Compound; Symmetry; Functional; Energy width ΔE of the hyperbolic window [eV]; Average interband ε₂ between 800 and 2500 nm
Ba3AsBr2; #71; r2SCAN+rVV10; 0.00; 0.76
ordered K0.5Li0.5Se; #122; r2SCAN+rVV10; 1.82; 0.17
CaIn6Bi2; #12; r2SCAN+rVV10; 0.00; 69
SrPtGaGe2; I-4m2; r²SCAN; 0.00; 30
CeYCu2Si2; #164; r²SCAN; 0.00; 29
CaCuZn; #44; r²SCAN; 0.00; 35
ThCd2; P6/mmm; r²SCAN; 0.00; 37
Mg2HfPd2; #65; r²SCAN; 0.00; 28
Mg6Au5Sn; #71; r²SCAN; 0.00; 66
Au3Bi; #166; r²SCAN; 0.00; 41
LaPt2Cu3; #65; r²SCAN; 0.00; 35
Sr2CuAu3Sn4; #115; r²SCAN; 0.00; 24
La2Pt5Ge; #8; r²SCAN; 0.00; 35
Fe2CoNi3; #65; r²SCAN; 0.00; 22
Mn2Fe; #139; r²SCAN; 0.00; 41
YCo2GeSi; #107; r²SCAN; 0.00; 29